| Crystal | Symmetry | Method | Unit cell volume (52 atoms) [Å³] |
|---|---|---|---|
| aluminum vanadium selenide AlV4Se8 | F-43m | r2SCAN | 1062 |